Rb4GaBr5 (I4) was studied in DFT (PBEsol), where its cell volume V equals 760.3 Å³ and its number of atoms in the cell equals 20. Within MACE-MPA-0+D3(BJ) (machine-learned potential), cubic Ba₂SbAsO₆ (Fm3̄m, #225) is found to have a cell volume V (Z = 4) of 578.9 Å³. Within r2SCAN meta-GGA, RuOsGa2Al2 (P4mm) is found to have a cell volume V (Z = 1) of 83.28 Å³ and a volume per atom of 13.88 Å³. monoclinic SrCaMg₄P₂As₂ (Cm, #8) was studied in vdW-DF, where its cell volume V equals 490.7 Å³ and its number of formula units Z equals 2.